First-principles data

According to r2SCAN, a-Ta0.5Hf0.24La0.2W0.06O2.21 (remark: a learned potential made the glass) has a static dielectric constant of 18.561.

According to r2SCAN, a-Ga0.78Zn0.22O1.39 (remark: a learned potential made the glass) has a static dielectric constant of 12.032.

According to r2SCAN, a-In0.45Sn0.34Si0.21O1.775 (remark: a learned potential made the glass) has a static dielectric constant of 12.628.

According to r2SCAN, a-Ge24S50Sb8Te18 (remark: a learned potential made the glass) has a static dielectric constant of 10.2.

At the r2SCAN level, a-Ti0.62Ta0.38O2.19 (remark: a learned potential made the glass) shows a static dielectric constant of 26.311.

At the r2SCAN level, amorphous Si65Mg30B5 oxynitride with 44% N (remark: a learned potential made the glass) shows a static dielectric constant of 7.80.

At the r2SCAN level, amorphous Zn69Ga20Sn11 oxide (remark: a learned potential made the glass) shows a static dielectric constant of 13.645.

According to r2SCAN, a-Si0.7Y0.3O1.85 (remark: a learned potential made the glass) has a static dielectric constant of 7.622.

At the r2SCAN level, a-Ge23In9Sb5Se63 (remark: a learned potential made the glass) shows a static dielectric constant of 12.661.

According to r2SCAN, non-crystalline titanium hafnium zirconium oxide (Hf/(Ti+Hf+Zr) = 0.16, Zr/(Ti+Hf+Zr) = 0.06) (remark: a learned potential made the glass) has a static dielectric constant of 29.355.

According to r2SCAN, amorphous Al38La38Zr24 oxide (remark: a learned potential made the glass) has a static dielectric constant of 18.236.

According to r²SCAN+rVV10, a-As7S73Te20 (remark: a learned potential made the glass) has a static dielectric constant of 12.1.

According to r2SCAN, amorphous As24Ge19Sb11Se46 (remark: a learned potential made the glass) has a static dielectric constant of 13.631.

According to r2SCAN, amorphous Si47N43O10 at 2.877 g/cm³ (remark: a learned potential made the glass) has a static dielectric constant of 9.13.

According to r2SCAN, amorphous In35Zn27Sn26Hf12 oxide (remark: a learned potential made the glass) has a static dielectric constant of 16.224.

According to r2SCAN, amorphous Ta70Al13Si9Sc8 oxide (remark: a learned potential made the glass) has a static dielectric constant of 15.144.